{"formula": "MgSO3·5H2O", "sg": "P1", "xc": "r²SCAN+rVV10", "computed bandgap energy [eV]": 5.45}
{"formula": "3R-WS2", "case": "p-type carriers", "xc": "HSE06 with spin–orbit coupling", "thermoelectric power (TEP) at 600 K with doping of 1e+18 per cubic centimetre [μV/K]": 522, "thermoelectric power (TEP) at 600 K with doping of 1e+19 per cubic centimetre [μV/K]": 326, "thermoelectric power (TEP) at 600 K with doping of 1e+20 per cubic centimetre [μV/K]": 146, "thermoelectric power (TEP) at 600 K with doping of 1e+21 per cubic centimetre [μV/K]": 63}
{"formula": "IrCoLaO6", "sg": "P312, trigonal", "case": "at 600 kelvin", "xc": "r²SCAN+U", "frequency ω at which the normalized cumulative κ_L of 100 nm grains reaches 50% [1/cm]": 74, "frequency ω at which the normalized cumulative κ_L of 100 nm grains reaches 90% [1/cm]": 290}
{"formula": "Ca2YNbO6", "sg": "P21/c", "xc": "r²SCAN", "formation enthalpy [eV/atom]": -3.39}
{"formula": "VNi2S3", "sg": "P21/m, monoclinic", "xc": "r²SCAN+rVV10", "geometric thickness of one layer (without vdW radii) [Å]": 3.01, "interlayer spacing in the crystal [Å]": 5.67, "minimum interatomic separation between neighbouring layers [Å]": 3.44}
{"formula": "MgIn2Se2Te2", "sg": "C2", "xc": "r²SCAN", "average bond length from Se to its 3 closest atoms [Å]": 2.619}
{"formula": "Ga5RuMg", "sg": "P4/mmm, tetragonal", "xc": "r²SCAN", "reflectivity (450 nm) [%]": 50, "reflectivity (550 nm) [%]": 62, "reflectivity (633 nm) [%]": 62, "reflectivity (650 nm) [%]": 61}
{"formula": "PdTlI2Br6", "sg": "P1, triclinic", "xc": "r²SCAN+rVV10", "conduction-band effective mass at 8° from the normal to the (001) plane [m₀]": 0.91, "electron effective mass at 17° from [1−10] [m₀]": 2.3, "effective electron mass along a direction 18° from [010] [m₀]": 5.5}